Calculated properties

With DFT-r2SCAN, we obtain for AgZr₂Mg₂ in I4/mmm, tetragonal a hull distance of 2 meV/atom, a cohesive energy (E_coh) of 3.63 eV atom⁻¹, a Fermi-level density of states of 0.64 per eV per atom, a γ_bare of 7.50 mJ/(mol K²) and a theoretical density of 5.33 g/cm³.

With DFT-r2SCAN, we obtain for TiVCP in P-3m1 a hull distance of 0.0 meV/atom, a cohesive energy (E_coh) of 6.06 eV atom⁻¹, a Fermi-level density of states of 0.26 per eV per atom, a γ_bare of 2.48 mJ/(mol K²) and a theoretical density of 5.01 g/cm³.

With r²SCAN+rVV10, we obtain for Ag₂Te₃ in R3̄m, rhombohedral a hull distance of 59 meV/atom, a cohesive energy (E_coh) of 2.76 eV atom⁻¹, a Fermi-level density of states of 0.53 per eV per atom, a γ_bare of 6.25 mJ/(mol K²), a theoretical density of 7.82 g/cm³ and a DFT+SOC formation energy of 0.009 eV atom⁻¹.

Calculations on indium monotelluride (InTe) in P6₃/mmc, hexagonal with r²SCAN+rVV10 yield a hull distance of 61 meV/atom, a cohesive energy (E_coh) of 2.95 eV atom⁻¹, a Fermi-level density of states of 0.31 per eV per atom, a γ_bare of 1.46 mJ/(mol K²), a theoretical density of 6.72 g/cm³ and a DFT+SOC formation energy of -0.374 eV atom⁻¹. In experiments on InTe (I4/mcm), the density is 6.29 g/cm³ (298 K) and the formation enthalpy is -17.2 kcal/mol (298 K).

Calculations on Ag5Cu2F12 in Cm with r²SCAN+U yield a hull distance of 42 meV/atom, a Fermi-level density of states of 0.25 per eV per atom, a γ_bare of 11.2 mJ/(mol K²) and a theoretical density of 5.83 g/cm³.

With DFT-r2SCAN, we obtain for Al₅Ni₂La₄ in P2/m, monoclinic a hull distance of 237 meV/atom, a cohesive energy (E_coh) of 4.21 eV atom⁻¹, a Fermi-level density of states of 0.71 per eV per atom, a γ_bare of 18.5 mJ/(mol K²) and a theoretical density of 5.13 g/cm³.

With DFT-r2SCAN, we obtain for FeCo4Pt5 in Pmmm a hull distance of 19 meV/atom, a cohesive energy (E_coh) of 5.38 eV atom⁻¹, a Fermi-level density of states of 0.64 per eV per atom, a γ_bare of 15.1 mJ/(mol K²), a theoretical density of 15.61 g/cm³ and a DFT+SOC formation energy of -0.173 eV atom⁻¹.

With DFT-r2SCAN, we obtain for SnPd₂Sr₅ in I4/mcm, tetragonal a hull distance of 14 meV/atom, a cohesive energy (E_coh) of 3.16 eV atom⁻¹, a Fermi-level density of states of 0.58 per eV per atom, a γ_bare of 10.96 mJ/(mol K²), a theoretical density of 4.79 g/cm³ and a DFT+SOC formation energy of -0.602 eV atom⁻¹.

With DFT-r2SCAN, we obtain for Mo₄Ti₂Ge₃C₃ in C2/c, monoclinic a hull distance of 76 meV/atom, a cohesive energy (E_coh) of 5.91 eV atom⁻¹, a Fermi-level density of states of 0.56 per eV per atom, a γ_bare of 15.8 mJ/(mol K²) and a theoretical density of 7.67 g/cm³.

Calculations on Au₂AgMg₂ in P4/mbm, tetragonal with DFT-r2SCAN yield a hull distance of 67 meV/atom, a cohesive energy (E_coh) of 3.05 eV atom⁻¹, a Fermi-level density of states of 0.31 per eV per atom, a γ_bare of 3.65 mJ/(mol K²), a theoretical density of 9.92 g/cm³ and a DFT+SOC formation energy of -0.431 eV atom⁻¹.

With DFT-r2SCAN, we obtain for Ca₂N₂Cl in C2/c, monoclinic a hull distance of 66 meV/atom, a cohesive energy (E_coh) of 4.41 eV atom⁻¹, a Fermi-level density of states of 0.25 per eV per atom, a γ_bare of 2.95 mJ/(mol K²) and a theoretical density of 2.82 g/cm³.

Calculations on RhRb₇O₆ in Ibam, orthorhombic with DFT-r2SCAN yield a hull distance of 48 meV/atom, a cohesive energy (E_coh) of 3.14 eV atom⁻¹, a Fermi-level density of states of 0.60 per eV per atom, a γ_bare of 19.7 mJ/(mol K²) and a theoretical density of 4.11 g/cm³.